First-principles data

compound  space group  functional  hyperbolic bandwidth [eV]  mean imaginary part of the interband dielectric function from 800 to 2500 nm
Ba₂PtGa  #160  r2SCAN+rVV10  0.00  25
Y₃RuPd₂  #123  DFT-r2SCAN  0.00  33
SrPt₂In  #166  DFT-r2SCAN  0.17  25
NiCu₄Ga  #12  DFT-r2SCAN  0.00  32
YMg4  I4/m  DFT-r2SCAN  0.00  55
TiRhZn₂  #59  DFT-r2SCAN  0.00  29
Ti₆AuSb₂  #189  DFT-r2SCAN  0.00  38
Ba₂AgAuZn  #11  DFT-r2SCAN  0.00  37
YZn₂Al  #63  DFT-r2SCAN  0.00  37
Mo3Fe  Cmmm  DFT-r2SCAN  0.00  56
Sc₂Pd₂Ga₃  #12  DFT-r2SCAN  0.00  40
Sc₃Cu₉Ga₂  #71  DFT-r2SCAN  0.00  50
ordered CaRh₂Sn₀.₅Ge₁.₅  #115  DFT-r2SCAN  0.00  42
Y₅SiS₄  #87  DFT-r2SCAN  0.00  5.3
PdPtIn2  P4/mmm  DFT-r2SCAN  0.00  8.5
Ca₂PdSn₆  #38  DFT-r2SCAN  0.00  34
Ca₂Rh₅InAs₂  #127  DFT-r2SCAN  0.00  29
VRh₆Ir₂  #12  DFT-r2SCAN  0.00  102
SrCu₃Si  #74  DFT-r2SCAN  0.00  30
V₄BC₂  #63  DFT-r2SCAN  0.00  49
Ca₃Zn₂In  #123  DFT-r2SCAN  0.00  15
NdAu₂Al₂  #129  DFT-r2SCAN  0.00  29
LaCuAu₄In₂  #166  DFT-r2SCAN  0.00  41
NiPt₂Ag  #166  DFT-r2SCAN  0.00  37
MgIn4Sn4  I4/mmm  DFT-r2SCAN  0.00  95
LaCu₁₁Ga  #12  DFT-r2SCAN  0.00  60
MgAg₂Ga  #123  DFT-r2SCAN  0.00  32
CaIrBi₂  #129  r2SCAN+rVV10  0.00  30
PdPtSb  #129  DFT-r2SCAN  0.00  30
Y₆Pt₅Au  #65  DFT-r2SCAN  0.00  6.1
Pd3In2As  Cmcm  DFT-r2SCAN  0.00  43
ordered Sr₀.₅Ca₀.₅PdZn  #164  DFT-r2SCAN  0.18  18